Simulation summary

1. KAlSn in P4/nmm: DFT-r2SCAN electrical resistivity at 300 K 60 μΩ·cm